Calculated properties

compound  symmetry  functional  result
Ba5Ru2O9(O2)  C2/c  r2SCAN  1D u_rms(Ba) at 0 K 0.038 Å; 1D u_rms(Ru) at 0 K 0.032 Å; 1D u_rms(O) at 0 K 0.066 Å
kermesite (Sb2OS2)  -  r2SCAN+rVV10  1D u_rms(Sb) at 0 K 0.041 Å; 1D u_rms(O) at 0 K 0.062 Å; 1D u_rms(S) at 0 K 0.056 Å
NaAl(PO4)F  C2/c  r2SCAN  1D u_rms(Na) at 0 K 0.067 Å; 1D u_rms(Al) at 0 K 0.043 Å; 1D u_rms(P) at 0 K 0.037 Å; 1D u_rms(O) at 0 K 0.053 Å; 1D u_rms(F) at 0 K 0.054 Å
NaDySe2  No. 166  r2SCAN+rVV10  1D u_rms(Na) at 0 K 0.072 Å; 1D u_rms(Dy) at 0 K 0.035 Å; 1D u_rms(Se) at 0 K 0.042 Å
CsBaPS4  No. 62  r2SCAN+rVV10  1D u_rms(Cs) at 0 K 0.051 Å; 1D u_rms(Ba) at 0 K 0.043 Å; 1D u_rms(P) at 0 K 0.049 Å; 1D u_rms(S) at 0 K 0.060 Å
YCuS2  No. 62  r2SCAN  1D u_rms(Y) at 0 K 0.041 Å; 1D u_rms(Cu) at 0 K 0.056 Å; 1D u_rms(S) at 0 K 0.051 Å
rutile-type PdF2  -  r2SCAN  1D u_rms(Pd) at 0 K 0.036 Å; 1D u_rms(F) at 0 K 0.066 Å
arsenopyrite-type RuSbTe  No. 14  r2SCAN  1D u_rms(Ru) at 0 K 0.031 Å; 1D u_rms(Sb) at 0 K 0.033 Å; 1D u_rms(Te) at 0 K 0.031 Å
SrHgGeSe4  No. 40  r2SCAN+rVV10  1D u_rms(Sr) at 0 K 0.049 Å; 1D u_rms(Hg) at 0 K 0.051 Å; 1D u_rms(Ge) at 0 K 0.042 Å; 1D u_rms(Se) at 0 K 0.046 Å
Na2Ho2B2TeO10  No. 14  r2SCAN  1D u_rms(Na) at 0 K 0.070 Å; 1D u_rms(Ho) at 0 K 0.030 Å; 1D u_rms(B) at 0 K 0.052 Å; 1D u_rms(Te) at 0 K 0.029 Å; 1D u_rms(O) at 0 K 0.056 Å
TiCl3  No. 15  r2SCAN+U+rVV10  1D u_rms(Ti) at 0 K 0.049 Å; 1D u_rms(Cl) at 0 K 0.060 Å
Y3GaO6  No. 36  r2SCAN  1D u_rms(Y) at 0 K 0.034 Å; 1D u_rms(Ga) at 0 K 0.037 Å; 1D u_rms(O) at 0 K 0.055 Å
Mn3InC  No. 221  r2SCAN  1D u_rms(Mn) at 0 K 0.043 Å; 1D u_rms(In) at 0 K 0.036 Å; 1D u_rms(C) at 0 K 0.054 Å
Bi4VTe7  No. 164  r2SCAN+rVV10  1D u_rms(Bi) at 0 K 0.038 Å; 1D u_rms(V) at 0 K 0.048 Å; 1D u_rms(Te) at 0 K 0.041 Å
MgMo2O5  No. 63  r2SCAN+U  1D u_rms(Mg) at 0 K 0.051 Å; 1D u_rms(Mo) at 0 K 0.031 Å; 1D u_rms(O) at 0 K 0.057 Å
stannite-type Cu2ZnSiSe4  -  r2SCAN  1D u_rms(Cu) at 0 K 0.053 Å; 1D u_rms(Zn) at 0 K 0.049 Å; 1D u_rms(Si) at 0 K 0.048 Å; 1D u_rms(Se) at 0 K 0.042 Å